Simulation summary

| Compound | Space group | Theory | Result |
|---|---|---|---|
| CdS | R3m, no. 160 | r2SCAN+rVV10 and r2SCAN | elastic constant (C11) 86.9 GPa; elastic constant (C12) 54.8 GPa; elastic constant (C13) 47.5 GPa; elastic constant (C33) 95.2 GPa; elastic constant (C44) 13.7 GPa; elastic constant (C14) -3.8 GPa |
| Mo3O10Rb2 | C2/c, no. 15 | DFT (r2SCAN) | elastic constant (C44) 8.0 GPa; elastic constant (C55) 20.1 GPa; elastic constant (C66) 7.2 GPa; elastic constant (C15) -3.0 GPa; elastic constant (C25) -3.4 GPa; elastic constant (C35) -2.6 GPa |
| Co2GeSi | P21 | DFT (r2SCAN) | elastic constant (C44) 113 GPa; elastic constant (C55) 112 GPa; elastic constant (C66) 114 GPa; elastic constant (C15) 0.8 GPa; elastic constant (C25) 1.9 GPa; elastic constant (C35) -4.5 GPa |
| C6H7BrO4 | P-1, no. 2 | r2SCAN+rVV10 | elastic constant (C11) 20.1 GPa; elastic constant (C12) 5.2 GPa; elastic constant (C13) 6.5 GPa; elastic constant (C22) 18.6 GPa; elastic constant (C23) 8.2 GPa; elastic constant (C33) 24.7 GPa |
| Cu4Fe2O15Sr4Y2 | Fmmm, no. 69 | r2SCAN+U | elastic constant (C11) 248 GPa; elastic constant (C12) 130 GPa; elastic constant (C13) 68.3 GPa; elastic constant (C22) 277 GPa; elastic constant (C23) 81.9 GPa; elastic constant (C33) 204 GPa |
| Al4GaRhY | P4/mmm, no. 123 | DFT (r2SCAN) | elastic constant (C11) 211 GPa; elastic constant (C12) 40.6 GPa; elastic constant (C13) 49.4 GPa; elastic constant (C33) 204 GPa; elastic constant (C44) 67.4 GPa; elastic constant (C66) 54.1 GPa |
| AlCa2F8 | C2/m, no. 12 | DFT (r2SCAN) | elastic constant (C11) 97.1 GPa; elastic constant (C12) 22.6 GPa; elastic constant (C13) 72.2 GPa; elastic constant (C22) 151 GPa; elastic constant (C23) 39.7 GPa; elastic constant (C33) 175 GPa |
| La8Rh5Cu | I-4 | DFT (r2SCAN) | elastic constant (C16) -0.6 GPa |